Calculated properties

With r2SCAN, we obtain for VNiCuZn (P4mm) an elastic stiffness C11 of 262 GPa, an elastic stiffness C12 of 68.9 GPa, an elastic stiffness C13 of 139 GPa, an elastic stiffness C33 of 206 GPa, an elastic stiffness C44 of 113 GPa and an elastic stiffness C66 of 36.8 GPa. With PET-OMat-S (machine-learned potential), we obtain for MgCd2HgSe4 (P3m1) a ΔH_f of -0.67 eV per atom. Calculations on tetragonal W2B (ditungsten boride) (I4/mcm, #140) with r2SCAN+DMFT at 600 K with a fixed double counting yield a magnetic-ion share of the DMFT DOS at the gap edge where that share is smaller (0 if gapless or if a wide band sets the gap) of 0.00 %. Calculations on rhombohedral MgIn2Te4 (magnesium indium telluride) (R-3m, #166) with r2SCAN+rVV10 yield a mean Bader charge on magnesium atoms of 1.64 e, a mean Bader charge on indium atoms of 0.81 e and a mean Bader charge on tellurium atoms of -0.82 e. Calculations on Ti2OsO6 (P21/c) with HSE06 yield a mean AM spin splitting at the HSE06 level of 0.087 eV. With r2SCAN+rVV10, we obtain for monoclinic C10H14N2O4Se (P2_1, #4) a m_e* (DOS) of 7.6 m_0, a N_c at 300 K of 5.3e+20 cm^-3, an energy difference between the first and second conduction bands of 0.00 eV, a hole mass of 24 m_0, a hole density-of-states effective mass of 12 m_0 and a VB effective density of states at 300 K of 1.1e+21 cm^-3. With r2SCAN, we obtain for Y2GeP (Cmcm) a bare Drude plasma energy of 2.85 eV, a lowest unscreened intraband plasma energy over electric-field directions of 2.25 eV, a lowest plasmon energy of 15.91 eV, a solar absorptivity of the opaque material of 59 %, a luminous transmittance of a 10 nm thick film of 39 % and a hyperbolic bandwidth of 0.00 eV. Calculations on orthorhombic Sc2Rh5Ir (Pbam, #55) with r2SCAN yield a 450 nm reflectance of 52 %, a 550 nm reflectance of 73 %, a 633 nm reflectance of 77 % and a 650 nm reflectance of 78 %. Calculations on orthorhombic CsGdCdSe3 (Cmcm, #63) with r2SCAN+rVV10 yield an elastic stiffness C44 of 10.0 GPa, an elastic stiffness C55 of 23.2 GPa and an elastic stiffness C66 of 16.1 GPa. Calculations on triclinic Cs2Bi2O5 (P1, #1) with PBEsol yield an average ε_∞ of 4.379 and a n_avg (long-wavelength limit, mean over directions) of 2.093. With CHGNet 0.3.0 (machine-learned potential), we obtain for trigonal CdSnS (P3m1, #156) an average volume per atom of 24.4 Å3/atom. Calculations on GdPoAt (Pmmn) with r2SCAN+rVV10 yield an average electron effective mass of 1.20 m_0. With r2SCAN+rVV10, we obtain for monoclinic C11H11FN2O (P2_1, #4) a hole effective mass along b of 4.6 m_0 and a hole eff. mass (2° from a) of 7.0 m_0. With r2SCAN, we obtain for rhombohedral Cs8Ga11 (R-3c, #167) a ΔH_f of -0.22 eV per atom. With r2SCAN, we obtain for cubic CrFeRuGe (F-43m, #216) a N_3d(E_F) of Cr in states/(eV·Cr atom) of 0.13, a N_3d(E_F) of Fe in states/(eV·Fe atom) of 0.11, a N_4d(E_F) of Ru in states/(eV·Ru atom) of 0.062, a N_4s(E_F) of Ge in states/(eV·Ge atom) of 0.002 and a N_4p(E_F) of Ge in states/(eV·Ge atom) of 0.019. With derived from HSE06 and from an estimate of the branch point (r2SCAN+rVV10), we obtain for monoclinic Ga3AlN4 (Pm, #6) a shifted BPE referenced to the bottom of the conduction band of -1.227 eV.